With MACE-MPA-0 (machine-learned potential), we obtain for Li$_2$CSe$_3$ in P6$_3$/mcm, hexagonal (remark: doubtful: it relaxed to a cell whose proportions differ from the given one's by over 8%) a unit-cell volume (Z = 2) of 229.8 Å³.

With r²SCAN, we obtain for Pd$_{19}$Ge$_{12}$ in C2, monoclinic a unit cell volume of 982.7 Å³, a number of formula units Z of 2 and a volume per atom of 15.85 Å³.

Calculations on Ti$_2$Bi$_5$O$_{12}$ in C2/m, monoclinic with GGA-PBEsol yield a conventional cell volume of 529.2 Å³, a number of formula units Z of 2 and a volume per atom of 13.93 Å³.

Calculations on Zn$_5$Ge in C2/m, monoclinic with GGA-PBEsol yield a cell volume V (Z = 2) of 180.1 Å³ and a volume per atom of 15.01 Å³.

Calculations on GaAl$_2$N$_3$ in P3m1, trigonal with GGA-PBE yield a unit-cell volume of 66.17 Å³ and a number of atoms in the cell of 6.

Calculations on MnFeScO4 in No. 74 with r²SCAN yield a unit cell volume of 317.8 Å³ and a number of formula units Z of 4.

With HSE, we obtain for Lu$_2$ZnC in P6$_3$/mmc, hexagonal (remark: doubtful: it relaxed to a cell whose proportions differ from the given one's by over 8%) a unit cell volume (Z = 2) of 162.3 Å³.

With GGA-PBEsol, we obtain for YCd in Pm$\bar{3}$m, cubic a unit cell volume of 50.17 Å³ and a number of atoms in the cell of 2.